monoclinic aluminium orthovanadate (AlVO4) (No. 12), aluminum vacancy defect by HSE06 (remark: further charges may be stable) => ε(3+/2+) − E_v 1.07 eV, E_c − ε(3+/2+) 2.80 eV
Tb2SiCl2 (P-3m1), interstitial H by HSE06 (remark: 4f levels left out) => ε(+/0) − E_v 0.19 eV, E_c − ε(+/0) 0.00 eV
monoclinic BeCuGaSe3 (No. 8), selenium vacancy defect, site 2a at 0.49 0 0.73 by r2SCAN with HSE06 band edges => ε(0/−) − E_v 1.23 eV, E_c − ε(0/−) 0.56 eV
cubic boron nitride (BN) (No. 216), hydrogen at an interstitial site neighboring a nitrogen vacancy defect by HSE06 (remark: v_N–H_i(-1) can rearrange into a lower defect; v_N–H_i can rearrange into a lower defect) => ε(0/−) − E_v 5.15 eV, E_c − ε(0/−) 0.65 eV
cotunnite-type calcium dihydride (No. 62), substitutional yttrium on the calcium site by r2SCAN with HSE06 band edges => ε(+/0) − E_v 3.79 eV, E_c − ε(+/0) 0.26 eV
BaZrN2 (P4/nmm), C on N's site, site 2a at 0.75 0.25 0 by HSE06 => ε(0/−) − E_v 0.47 eV, E_c − ε(0/−) 1.60 eV
baddeleyite (zirconium(IV) oxide), substitutional scandium on the zirconium site neighboring substitutional nitrogen on the oxygen site by r2SCAN (remark: N_O–Sc_Zr(+4) may not be converged; the host may rearrange around N_O–Sc_Zr(+3)) => ε(4+/3+) − E_v 0.21 eV
tetragonal BeCN2 (No. 122), copper at an interstitial site by r2SCAN with HSE06 band edges => ε(2+/+) − E_v 1.39 eV, E_c − ε(2+/+) 4.42 eV